Computed values

At the PBEsol level, Fe₂Pt₅Ni₃ in C2/m shows a conventional cell volume (20 atoms) of 262.2 Å³.

At the BEEF-vdW level, Li₄B₄TeSSe₆ in P1 shows a conventional cell volume of 292.1 Å³, a number of formula units Z of 1 and a volume per atom of 18.26 Å³.

According to r2SCAN+rVV10, Ca3AsN in Pm-3m has a conventional cell volume of 105.3 Å³, a number of formula units Z of 1 and a volume per atom of 21.07 Å³.

According to r²SCAN, La₃CuO₃Se₂ in P4/nmm has a conventional cell volume of 352.3 Å³ and a number of atoms in the cell of 18.

According to r2SCANh, GaZr3N2 in P63/mmc has a conventional cell volume of 175.6 Å³ and a number of formula units Z of 2.

At the r2SCAN+rVV10 level, C₂H₇N₃Se₂ in P1̄ shows a conventional cell volume (Z = 2) of 290.0 Å³.

At the PBEsol level, Ta3Nb2Al6 in Cmmm shows a conventional cell volume of 358.9 Å³ and a number of atoms in the cell of 22.

According to PBE, In₄GaN₃As₂ in R3m has a conventional cell volume (hexagonal axes, 30 atoms) of 596.2 Å³.

At the r2SCAN+U level, Mn₅H₂F₈ in Pbcn shows a conventional cell volume (60 atoms) of 741.0 Å³.

At the PW91 level, zinc-blende aluminum phosphide in F4̄3m shows a conventional cell volume (8 atoms) of 169.1 Å³.

According to HSE06+D3, IrOCl in P3m1 has a conventional cell volume (Z = 1) of 44.20 Å³ and a volume per atom of 14.73 Å³.

At the PET-OMat-S (machine-learned potential) level, Ru₃NiPt₂Al₆ in Cmmm shows a conventional cell volume of 327.8 Å³ and a number of atoms in the cell of 24.

At the r2SCAN+U level, Mg₁₄ZnCoO₁₆ in Pmmm shows a conventional cell volume (32 atoms) of 299.2 Å³.

At the r2SCAN+rVV10 level, Pt₂HfS₆ in P3̄1m shows a conventional cell volume of 188.7 Å³ and a number of atoms in the cell of 9.

According to r²SCAN, CsLi₂P in R3̄m has a conventional cell volume (hexagonal axes, Z = 3) of 306.8 Å³.

At the PET-MAD-S 1.6+D3(BJ) (machine-learned potential) level, Ge₃S₅Se in Cm shows a conventional cell volume of 362.2 Å³, a number of atoms in the cell of 18 and a volume per atom of 20.12 Å³.

According to PBEsol, MoPt2-type VPt₂ in Immm has a conventional cell volume of 85.04 Å³ and a number of formula units Z of 2.

According to HISS, Cd₄SSe₂Te in Pmm2 has a conventional cell volume of 232.3 Å³ and a number of atoms in the cell of 8.

According to r²SCAN, sodium tetrafluoroaluminate in C2/m has a conventional cell volume (36 atoms) of 495.7 Å³.

According to B3LYP, nickel phosphorus trisulfide in C2/m (remark: it relaxed far from the starting structure) has a conventional cell volume (20 atoms) of 688.4 Å³.

At the PBE level, LaHf₄TaO₁₂ in Imm2 shows a conventional cell volume (Z = 2) of 542.9 Å³.

According to r²SCAN, AgCuSnS₃ in Cc has a conventional cell volume of 529.0 Å³ and a number of atoms in the cell of 24.

According to LC-ωPBE, AlSb in P42/mnm has a conventional cell volume (Z = 4) of 235.6 Å³.

At the MEAM (force field) level, MnCo in P6̄m2 shows a conventional cell volume (Z = 1) of 22.97 Å³.

According to PET-OMAD-S+D3(BJ) (machine-learned potential), Ca4AsI5 in I4/mmm has a conventional cell volume of 732.3 Å³ and a number of formula units Z of 2.

According to LDA, galena (PbS) in Fm-3m has a conventional cell volume of 199.3 Å³, a number of atoms in the cell of 8 and a volume per atom of 24.91 Å³.

According to r2SCAN+rVV10, CsRb2K2F5 in Immm has a conventional cell volume of 428.0 Å³ and a number of atoms in the cell of 20.

According to PET-OMat-S (machine-learned potential), MgCr₄S₆ in R3̄ has a conventional cell volume (hexagonal axes, Z = 3) of 549.8 Å³.

At the PBE level, Zn₂STe in P3m1 shows a conventional cell volume of 99.22 Å³ and a number of formula units Z of 1.

At the PET-OMat-S (machine-learned potential) level, CoNi₂In₃ in P3̄m1 shows a conventional cell volume (Z = 1) of 93.11 Å³ and a volume per atom of 15.52 Å³.

According to r²SCAN, Hf₄Zr₃In in Immm has a conventional cell volume (Z = 2) of 359.8 Å³ and a volume per atom of 22.49 Å³.

At the GAM level, VNi5 in C2/m shows a conventional cell volume (12 atoms) of 133.6 Å³ and a volume per atom of 11.14 Å³.